{"compound": "tetragonal PtPd3", "space_group": "No. 139", "method": "LDA (VWN)", "electronic DOS in a window of about ±0.2 eV centered on the Fermi energy [states/eV per atom]": 2.086, "average electron speed at the Fermi level [10⁵ m/s]": 2.620}
{"compound": "Im-3m Ta(110) on Pm-3m ThRh3(100), fit 2", "method": "r²SCAN+rVV10", "work of separation W_sep [J m⁻²]": 5.96, "minimum distance across the interface d_min [Å]": 2.45, "junction contact potential [eV]": 0.249}